## HfSnS2Se2 [Pm], sheet, 2 layers
PET-OMat-S+D3(BJ) (machine-learned potential) results
cleavage energy Ecl: 0.36 J/m²

## 1T-tantalum disulfide, freestanding sheet, 4-layer stack
rev-vdW-DF2 results
cleavage energy Ecl: 0.44 J/m²

## Ga6TeSe5 [Cm], freestanding sheet, 1 ML
PBE+D3(BJ) results
remark: doubtful
cleavage energy Ecl: 0.31 J/m²

## LiInBr2I2 [P2/m], freestanding sheet, 1 ML
PBE+D3(BJ) results
cleavage energy Ecl: 0.22 J/m²